According to r2SCAN, Co3Pt (space group Pm-3m) has a shear modulus of 101 GPa, a Young's modulus of 260 GPa, a Poisson ratio of 0.29, a density of 12.6 g/cm³, a hydrostatic bulk modulus of 208 GPa and a universal anisotropy index of 2.0.

At the optB86b-vdW level, SiC₂F₈ (space group C2, No. 5) shows a magnetic moment of 0.00 μB per atom.

In the lab, PrPt (Cmcm) shows a formation enthalpy of -206.9 kJ/mol (298 K, high temperature calorimetry). At the LAK level, PrPt (space group Pnma) shows a formation energy of -1.25 eV per atom.

In experiments on Bi2Te3 (trigonal, R-3m) at ambient pressure, the density is 7.86 g/cm³. According to rev-vdW-DF2, Bi2Te3 (space group C2/m) (at 1 GPa) has a lattice constant a of 15.60 Å, a lattice constant b of 4.323 Å, a lattice constant c of 9.764 Å, a density of 8.095 g/cm³, a mean distance to the nearest neighbour of 2.994 Å and a shortest distance from Bi to its first shell of neighbours of 2.978 Å.

At the r2SCAN+rVV10 level, MgCrF6 (space group R-3) shows a formation energy of -3.20 eV per atom.

At the r2SCAN level, Y₂CuP₂O (space group C2/m, No. 12) shows a rms displacement at 298 K (Y, a) of 0.074 Å, a rms displacement at 298 K (Y, b) of 0.070 Å, a rms displacement at 298 K (Y, c) of 0.081 Å, a rms displacement at 298 K (Cu, a) of 0.084 Å, a rms displacement at 298 K (Cu, b) of 0.102 Å and a rms displacement at 298 K (Cu, c) of 0.091 Å.

According to r2SCAN, Nb₂Co₃B₂ (space group C2/m, No. 12) has a shear modulus of 154 GPa, a Young's modulus of 381 GPa, a Poisson ratio of 0.24, a density of 8.37 g/cm³, a hydrostatic bulk modulus of 246 GPa and a universal anisotropy index of 0.43.

At the r2SCAN+U+rVV10 level, CoSb₂S₂O₄F₁₂ (space group P-1, No. 2) shows an energy above competing phases of 20 meV/atom.

At the MACE-MPA-0 (machine-learned potential) level, Nb₄Ru₃Mo₂ (space group P-3m1, No. 164) shows an elastic constant C44 of 102.7 GPa, a Poisson's ratio (Hill average) of 0.350, a longitudinal speed of sound in a polycrystal of 6.096 km/s, a transverse speed of sound in a polycrystal of 2.925 km/s and an elastic Debye temperature of 387.3 K.

According to r2SCAN+rVV10, the Ca₂MgPd₂ (100) surface (space group Immm, No. 71) (t_film = 10.8 Å) (remark: doubtful: it includes the strain energy of another functional's geometry) has a surface energy of 1.08 J/m².

According to r2SCAN, Tb2Pd2O7 (space group Fd-3m) (temperature: 300) has a lattice thermal conductivity in its best direction at 300 K by the Boltzmann equation in r2SCAN of 11.56 W/(m K), a mean lattice thermal conductivity with one isotope of each element at 300 K by the Boltzmann equation in r2SCAN of 11.60 W/(m K), a share of the heat-carrying phonons' scattering that is by four-phonon collisions at 300 K by the Boltzmann equation in r2SCAN of 6.0 %, a free path beyond which half of the heat is carried at 300 K by the Boltzmann equation in r2SCAN of 182.9 nm, a lattice thermal conductivity along a at 300 K by the Boltzmann equation in r2SCAN of 11.56 W/(m K) and a lattice thermal conductivity along b at 300 K by the Boltzmann equation in r2SCAN of 11.56 W/(m K).

According to r2SCAN+rVV10 with HSE06 band edges, tetragonal MgAs₄ (100) deposited on tetragonal BaTiO₃ (110) has a valence offset (film less substrate) of 2.77 eV and a conduction offset (film less substrate) of 0.893 eV.